{"formula": "BaMg2Bi2", "sg": "P-3m1", "case": "(0001) surface, ending in Mg over Bi, from the bulk band edges", "xc": "HSE06", "E_vac − E_CBM [eV]": 2.92}
{"formula": "ordered Sr0.2Ca0.8Se", "sg": "C2/m", "case": "(010) surface plane, SrCa4Se5-terminated, with SrCa4Se5 beneath, from the bulk band edges", "xc": "HSE06", "E_vac − E_CBM [eV]": 2.30}
{"formula": "Ni(N2H5)2(SO4)2", "sg": "P-1", "case": "(010) surface plane, H-terminated, with O beneath, from the bulk band edges", "xc": "r2SCAN+U+rVV10", "E_vac − E_CBM [eV]": 2.33}
{"formula": "KAuBr3", "case": "film with its surfaces parallel to the (100) planes, roughly 11 angstroms thick, using the ordered phase's crystallographic axes", "xc": "HSE06", "E_vac − E_CBM [eV]": 5.06}
{"formula": "NaTbP2S6", "sg": "P-1", "case": "(-112) surface plane, terminated by half a layer of S, with half a layer of S and S beneath, from the bulk band edges", "xc": "HSE06", "remark": "4f levels left out", "E_vac − E_CBM [eV]": 3.23}
{"formula": "Ga3AlSeTe5", "sg": "Cm", "case": "(010) surface plane, d_slab = 4.1 Å", "xc": "PBEsol", "E_vac − E_CBM [eV]": 3.97}
{"formula": "LuNbO4", "sg": "P2/c", "case": "(010) surface plane, terminated by 2 O, with Lu beneath, from the bulk band edges", "xc": "r²SCAN", "E_vac − E_CBM [eV]": 3.98}
{"formula": "AgInTeSe", "sg": "Cc", "case": "(110) surface plane, Ag-terminated, with Te beneath, from the bulk band edges", "xc": "r2SCAN+rVV10", "E_vac − E_CBM [eV]": 4.88}
{"formula": "Hg-1212 (Ba2CaCu2HgO6)", "case": "(103) surface plane, O-terminated, with O and Ba beneath, from the bulk band edges", "xc": "r²SCAN", "E_vac − E_CBM [eV]": 3.70}
{"formula": "Ca2BiVO6", "sg": "Cmc21", "case": "(130) surface plane, CaO-terminated, with O beneath, from the bulk band edges", "xc": "r²SCAN", "E_vac − E_CBM [eV]": 2.19}
{"formula": "Y2GeO5", "sg": "C2/c", "case": "(10-1) surface plane, O-terminated, with O and Y beneath, from the bulk band edges", "xc": "r²SCAN", "E_vac − E_CBM [eV]": 2.54}
{"formula": "NaAgF2", "sg": "C2/m", "case": "(100) surface plane, d_slab = 10.9 Å", "xc": "r²SCAN", "E_vac − E_CBM [eV]": 3.65}
{"formula": "LaCuO2", "sg": "P63/mmc", "case": "(10-11) surface, ending in half a plane of La over O, from the bulk band edges", "xc": "HSE06", "E_vac − E_CBM [eV]": 0.25}
{"formula": "Ba2InSn", "sg": "P21/m", "case": "(001) surface plane, Ba-terminated, with In beneath, from the bulk band edges", "xc": "HSE06", "E_vac − E_CBM [eV]": 1.62}
{"formula": "chondrodite (Mg5Si2O8F2)", "case": "(001) surface plane, O-terminated, with MgO beneath, from the bulk band edges", "xc": "HSE06", "E_vac − E_CBM [eV]": 1.88}
{"formula": "CuBSeS", "sg": "I212121", "case": "(011) surface, ending in S over B, from the bulk band edges", "xc": "HSE06", "E_vac − E_CBM [eV]": 3.47}
{"formula": "ordered Sb2S0.5Te2.5", "case": "2D sheet", "xc": "HISS", "remark": "doubtful", "E_vac − E_CBM [eV]": 4.07}
{"formula": "AlAsO4", "sg": "P3121", "case": "(01-12) surface, ending in O over O, from the bulk band edges", "xc": "HSE06", "E_vac − E_CBM [eV]": 3.12}
{"formula": "Sr2BN2I", "sg": "P21/m", "case": "(001) surface plane, SrNI-terminated, with B beneath, from the bulk band edges", "xc": "HSE06", "E_vac − E_CBM [eV]": 1.24}
{"formula": "AlB3N4", "sg": "R3m", "case": "(11-20) surface plane, d_slab = 6.7 Å", "xc": "r²SCAN", "E_vac − E_CBM [eV]": 3.02}
{"formula": "ordered Ga0.75Al0.25Sb", "sg": "P-43m", "case": "(210) surface plane, terminated by half a layer of Ga, with 2 Sb beneath, from the bulk band edges", "xc": "r2SCAN+rVV10", "E_vac − E_CBM [eV]": 3.89}
{"formula": "Dy4B4O11F2", "sg": "C2/c", "case": "(20-1) surface, ending in BOF over O, from the bulk band edges", "xc": "r²SCAN", "remark": "4f levels left out", "E_vac − E_CBM [eV]": 1.47}
{"formula": "CsSb2F7", "sg": "C2/c", "case": "(11-1) surface, ending in F over F, from the bulk band edges", "xc": "r²SCAN", "E_vac − E_CBM [eV]": 2.21}
{"formula": "Zr3SiO8", "sg": "I-42m", "case": "(112) surface, ending in 3 O over O and Zr3Si, from the bulk band edges", "xc": "r²SCAN", "E_vac − E_CBM [eV]": 3.87}
{"formula": "BeCdSi2As4", "sg": "I-4", "case": "(110) surface plane, CdSiAs2-terminated, with As beneath, from the bulk band edges", "xc": "HSE06", "E_vac − E_CBM [eV]": 3.53}
{"formula": "CuGaSeS", "sg": "I212121", "case": "(110) surface plane, CuGaS2-terminated, with CuGaSe2 beneath, from the bulk band edges", "xc": "HSE06", "E_vac − E_CBM [eV]": 4.10}
{"formula": "Ca2PtO4", "sg": "Pbam", "case": "(100) surface plane, d_slab = 14.3 Å", "xc": "HISS+SOC", "E_vac − E_CBM [eV]": 3.62}
{"formula": "CdZn2Te3", "sg": "Cc", "case": "(010) surface plane, CdZnTe-terminated, with Te beneath, from the bulk band edges", "xc": "r2SCAN+rVV10", "E_vac − E_CBM [eV]": 3.85}
{"formula": "Li3NbO4", "sg": "I4/mmm", "case": "(100) surface, 6.1 Å film", "xc": "r²SCAN", "E_vac − E_CBM [eV]": 4.23}
{"formula": "Mg2CdZnSe4", "sg": "I-42m", "case": "(102) surface, ending in Mg2CdZnSe4 over Mg2CdZnSe4, from the bulk band edges", "xc": "HSE06", "E_vac − E_CBM [eV]": 3.89}
{"formula": "CuRhSnS4", "sg": "Imma", "case": "(011) surface plane, Cu-terminated, with 4 S beneath, from the bulk band edges", "xc": "r²SCAN", "E_vac − E_CBM [eV]": 5.44}
{"formula": "Rb2K2CdP2", "sg": "R-3m", "case": "(11-20) surface, 5.8 Å film", "xc": "r²SCAN", "E_vac − E_CBM [eV]": 1.15}